Within EAM (force field), Pt3CuNiAl3 in I4mm (remark: doubtful: it relaxed to a cell whose proportions differ from the given one's by over 8%) is found to have a K0 of 159 GPa. Within hybrid DFT (HSE06), N on Se's site in AgInSeS in Cc is found to have a (0/−1) charge transition level above the VBM of 0.36 eV and a (0/−1) charge transition level below the CBM of 0.86 eV. Sc3Ag2In3 in P-62m was studied in DFT (r2SCAN), where its ε″ (interband, 0.5 eV) equals 64, its ε″ (interband, 0.75 eV) equals 33, its ε″ (interband, 1 eV) equals 42, its ε″ (interband, 1.25 eV) equals 28, its ε″ (interband, 1.5 eV) equals 19 and its ε″ (interband, 2 eV) equals 17. A neutral lutetium interstitial in LuScTa2O8 in C2 (relative to the pure elements, supercell of 24 atoms) was studied in MACE-MPA-0 (machine-learned potential), where its E_f equals 2.3 eV. In4Se5 in C2 (temperature: 600, bands: hse06, carriers: electrons, doping: 19) was studied in perturbation theory (r²SCAN), where its high-frequency dielectric constant used as input to AMSET equals 7.9. Ga4In2PSb5 in P3m1 (biaxially strained by +2.4% in the (11-20) plane) was studied in DFT (r2SCAN), where its minimum optical phonon frequency ω_min at the Γ point (imaginary modes negative) equals 27.57 1/cm. Within r²SCAN+U+rVV10, Na2MnBr6 in P21/c is found to have a volume magnetization μ0M of 0.15 T. kesterite Cu2ZnSiSe4 was studied in DFT (r2SCAN), where its average phonon frequency of the Cu atoms equals 118 1/cm, its average phonon frequency of the Zn atoms equals 145 1/cm, its average phonon frequency of the Si atoms equals 347 1/cm and its average phonon frequency of the Se atoms equals 164 1/cm.